crystal, system, functional, remark, result
N substituting for Ge or Si at the NiSi₀.₅Ge₀.₅(101̄)/Si₀.₅Ge₀.₅(111) interface, 1.88×10¹⁴ atoms/cm², HSE06, another sort of site lies lower; a nearly equal site gives another shift; an idealized interface; the same calculation in r2SCAN failed its lab check, energy change on moving the impurity from the main interface site to the Si site in the bulk of Si₀.₅Ge₀.₅ 1.79 eV; site energy for Si-site substitution in the third atomic plane of Si₀.₅Ge₀.₅ (referenced to the main interfacial site) 1.53 eV; energy of an interstitial at the interface relative to the main interface site -0.77 eV; relative energy when substituting for Ge in the first NiSi₀.₅Ge₀.₅ atomic layer (main interface site = 0) 0.00 eV; energy change on moving the impurity from the main interface site to the Ge site in the bulk of NiSi₀.₅Ge₀.₅ 3.31 eV
substitutional Mo on the Ti site at the C49-TiSi₂(010)/Si₀.₅Ge₀.₅(001) interface, 1.62×10¹⁴ atoms/cm², r²SCAN, an idealized interface; this method failed its lab check, "E(X_Ti, second atomic layer, C49-TiSi₂) − E(main interface site) 0.00 eV; E_bulk − E_interface for a substitutional dopant on the Ti site of C49-TiSi₂, with E_interface taken at the main interface site 0.81 eV"
Pt impurity at the Ti site of the TiGe₂(010)/Ge(001) heterointerface, 1.24×10¹⁴ atoms/cm², r²SCAN, another sort of site lies lower; the contact is strongly strained; an idealized interface; this method failed its lab check, "relative energy E_rel on an interior Ge lattice site (main interface site taken as zero) 1.85 eV; energy of an interstitial at the interface relative to the main interface site -0.11 eV; relative energy when substituting for Ti in the first TiGe₂ atomic layer (main interface site = 0) 0.00 eV; site energy when replacing titanium in the second atomic layer of TiGe₂, with the main interface site taken as zero 0.54 eV; site energy for Ti-site substitution in the third atomic plane of TiGe₂ (referenced to the main interfacial site) 0.63 eV; energy change on moving the impurity from the main interface site to the Ge site in the bulk of TiGe₂ 1.05 eV"
La substituting for Si at the Si(111)/SiO₂ interface (abrupt model), 1.95×10¹⁴ atoms/cm², HSE06, energies inside the insulator are largely the cost of charging the slab; a lone dopant may differ; an idealized interface; this method failed its lab check, "relative energy E_rel on an interior Si lattice site (main interface site taken as zero) 1.49 eV; substitutional site energy on the Si site at the interface, relative to the main interface site 0.00 eV"
phosphorus occupying the arsenic site at the boundary between the Al₀.₂₅Ga₀.₇₅As layer and the underlying GaAs(001), 1.56×10¹⁴ atoms/cm², HSE06, -, "energy change on moving the impurity from the main interface site to the As site in the bulk of GaAs 0.03 eV; site energy when replacing arsenic in the second atomic layer of GaAs, with the main interface site taken as zero 0.03 eV; relative energy when substituting for As in the first Al₀.₂₅Ga₀.₇₅As atomic layer (main interface site = 0) 0.00 eV; energy change on moving the impurity from the main interface site to the As site in the bulk of Al₀.₂₅Ga₀.₇₅As 0.00 eV"
F as an interstitial at the interface of SiO2 on Si0.5Ge0.5(001), 1.62×10¹⁴ per cm², r²SCAN, another sort of site lies lower; energies inside the insulator are largely the cost of charging the slab; a lone dopant may differ; an idealized interface; this method failed its lab check, "energy of the interstitial configuration in the interior of the Si₀.₅Ge₀.₅ layer, measured from the primary interface site 1.67 eV; energy of an interstitial at the interface relative to the main interface site 0.00 eV; substitutional site energy on the O site at the interface, relative to the main interface site -0.12 eV; energy of the interstitial configuration in the interior of the SiO₂ layer, measured from the primary interface site 2.48 eV; energy change on moving the impurity from the main interface site to the O site in the bulk of SiO₂ 1.03 eV"
interstitial hydrogen at the interface of silicon grown on (001)-oriented Si₀.₇₅Ge₀.₂₅, 1.66×10¹⁴ atoms/cm², r²SCAN, the alloy is an ordered stand-in, "energy of the interstitial configuration in the interior of the Si₀.₇₅Ge₀.₂₅ layer, measured from the primary interface site 0.05 eV; energy of an interstitial at the interface relative to the main interface site 0.00 eV; relative energy of an interstitial in bulk silicon (main interface site as zero) 0.00 eV"
O in place of As at the interface of In0.5Al0.5As on In0.5Ga0.5As(001), 1.44×10¹⁴ per cm², HSE06, -, "energy change on moving the impurity from the main interface site to the As site in the bulk of In₀.₅Ga₀.₅As 1.02 eV; site energy when replacing arsenic in the second atomic layer of In₀.₅Al₀.₅As, with the main interface site taken as zero 0.00 eV; energy change on moving the impurity from the main interface site to the As site in the bulk of In₀.₅Al₀.₅As 0.01 eV"